Simulation summary

- MgZn3O4 in I4/mmm, tetragonal, (100) surface plane, 8.5 Å slab: r2SCAN+D4 surface energy 1.08 J/m2